Computed values

| Compound | Symmetry | Case | Theory | Remark | Result | experimental value |
|---|---|---|---|---|---|---|
| Li2Se3Sn | Cc, No. 9 | p-type transport | HSE06 + SOC | - | peak τ-scaled power factor σS²/τ at 300 K 4.9 ×10¹⁰ W/(m K² s); peak τ-scaled power factor σS²/τ at 600 K 14 ×10¹⁰ W/(m K² s); peak τ-scaled power factor σS²/τ at 900 K 21 ×10¹⁰ W/(m K² s) | - |
| BBaGaIr2 | I4mm, No. 107 | - | DFT (r2SCAN) | - | ρλ along the worst axis 100 ×10⁻¹⁶ Ω m² | - |
| AcLiO5Pu | C2/c, No. 15 | - | r²SCAN+U | - | hull distance 51 meV/atom; calculated density 7.45 g/cm³ | - |
| AgO6TeZr | C2/c, No. 15 | - | DFT (r2SCAN) | - | elastic constant C44 19.3 GPa; elastic constant C55 32.9 GPa; elastic constant C66 48.3 GPa; elastic constant C15 8.7 GPa; elastic constant C25 5.7 GPa; elastic constant C35 19.5 GPa | - |
| SrCuScSeS2 | Cmcm | electrons | HSE06 + SOC | - | peak τ-scaled power factor σS²/τ at 300 K 4.4 ×10¹⁰ W/(m K² s); peak τ-scaled power factor σS²/τ at 600 K 13 ×10¹⁰ W/(m K² s); peak τ-scaled power factor σS²/τ at 900 K 24 ×10¹⁰ W/(m K² s) | - |
| silver selenide (Ag2Se) | P4/nmm, No. 129 | - | r²SCAN + SOC | - | spin-orbit-induced spin splitting in the valence band 0.00 meV; valence-band spin-splitting constant 0.00 eV Å; CB spin splitting 0.00 meV; conduction band spin splitting parameter α_c 0.00 eV Å | - |
| InS | R3m | - | r²SCAN+rVV10 | - | modulus of rigidity (G) 17.7 GPa; E 44.6 GPa; Poisson ratio (ν) 0.26; calculated density 4.63 g/cm³; hydrostatic bulk modulus 27.6 GPa; universal elastic anisotropy (A_U) 1.5 | InS (Pnnm): density 5.18 g/cm³ |
| gadolinium thiophosphate (GdPS4) | I41/acd, No. 142 | - | DFT (r2SCAN) | - | hull distance 0.0 meV/atom; cohesive energy of the solid 4.42 eV atom⁻¹; calculated density 3.75 g/cm³ | - |
| Ca3N6Tm2U | C2/m, No. 12 | - | hybrid DFT (HSE06) | 4f levels left out | calculated direct gap E_g^dir 2.86 eV; calculated SOC-corrected band gap 2.61 eV; calculated direct band gap with SOC 2.65 eV | - |
| CeCu2F8K | I422, No. 97 | - | r²SCAN+U | - | net magnetization 0.1 μ_B/atom | - |
| Ni3RuSi3Ti | Amm2, No. 38 | - | MACE-MPA-0 (machine-learned potential) | - | formation energy -0.5 eV atom⁻¹ | - |
| NiSi2(111) [Fm-3m]/PdSe(100) [P42/mbc] interface | - | - | r²SCAN+rVV10 | this method failed a lab check: work of separation | interfacial work of separation 1.73 J/m² | - |
| AsDyS | Pnma, No. 62 | - | r²SCAN + SOC | The undoped crystal's own electrons and holes change the coefficient by 10 μV/K or more up to 10¹⁹ per cm³ at 300 K, up to 10¹⁹ at 600 K and up to 10²⁰ at 900 K, and the second set's often at heavier doping and lower temperature too. Those values, of which some even have their sign reversed, hang on the gap, and on giving electrons and holes the same relaxation time. r2SCAN usually makes a gap too narrow. In the DFT code and without spin-orbit coupling, HSE06 gives these bands a gap of 0.03 eV | S_c (undoped, 300 K) 43 μV K⁻¹; S_c (undoped, 600 K) -25 μV K⁻¹; S_c (undoped, 900 K) -50 μV K⁻¹ | - |
| Al2Cl8RbTl | R-3, No. 148 | - | r²SCAN+rVV10 shifted to the HSE06 gap | - | long-wavelength index of refraction 1.69; electronic dielectric constant 2.86; refractive index n (λ = 589 nm) 1.71; birefringence Δn at long wavelengths 0.006; birefringence at 589 nm 0.007; Abbe no. 41 | - |
| (10-11) Ba3O9WY2 surface | P-3m1, No. 164 | BaO termination above Y, from the bulk band edges | DFT (r2SCAN) | - | E_vac − E_VBM 5.0 eV | - |
| BiIrSb | P21/c, No. 14 | - | DFT (r2SCAN) | - | DOS at E_F 0.14 per eV per atom | - |
| Mg8N6Zn | P63/mcm, No. 193 | electrons in the conduction band | HSE06 + SOC | - | thermoelectric power (TEP) at 600 K with doping of 1e+18 per cubic centimetre -379 μV K⁻¹; thermoelectric power (TEP) at 600 K with doping of 1e+19 per cubic centimetre -192 μV K⁻¹; thermoelectric power (TEP) at 600 K with doping of 1e+20 per cubic centimetre -60 μV K⁻¹ | - |
| ScAlN2(010) [Pmc21] [wurtzite (10-10)]/Al2O3(01-12) [R-3c] interface | - | - | r²SCAN+rVV10 | - | interfacial work of separation 2.22 J/m²; d_min (film–substrate) 2.05 Å; dipole-induced potential shift at the interface -1.68 eV | - |
| Au2BaGaSn | P4/nmm, No. 129 | 119Sn Mössbauer effect | DFT (r2SCAN) | - | Sn isomer shift relative to CaSnO3 or SnO2 2.01 mm/s; QS(Sn) -0.49 mm/s; principal component of the electric field gradient at the tin site 5.86 ×10²¹ V/m²; η of the EFG at Sn 0.00 | - |
| (11-20) As3In4P surface | R-3m, No. 166 | film 4.0 angstroms in thickness | DFT-LDA | doubtful: it includes the strain energy of another functional's geometry | E_surf 0.6 J/m² | - |
| Ga3La2Si2 | C2/m, No. 12 | - | DFT (r2SCAN) | - | CIE 1976 lightness 82; colour parameter a* -2; CIE b* 2; chroma in the CIE L*a*b* colour space 3 | - |
| AlSSeTl | Pm, No. 6 | - | DFT-LDA | doubtful: the gap is so narrow that the bands may be crossed or inverted | calculated direct band gap 0.194 eV | - |
| (11-20) Mn2O6Pb surface | P-31m, No. 162 | film 7.4 angstroms in thickness | HSE12s | not the ground state | largest on-site spin moment 2.844 Bohr magnetons | - |
| AuF6Ni | R-3, No. 148 | - | r²SCAN+U shifted to the HSE06 gap | - | calculated energy difference ΔE (absorption onset minus band gap) 0.39 eV; photon energy at which the direct absorption coefficient reaches 10 μm⁻¹ 2.96 eV; α_direct at λ = 589 nm 0.00 per μm; limiting efficiency of a 0.5-micrometre-thick solar cell based on the direct absorption spectrum 8.8 % | - |